DFT results

- (100) TiCu surface (Pnma, no. 62), 7.8 Å film: PBE vacuum work function 3.57 eV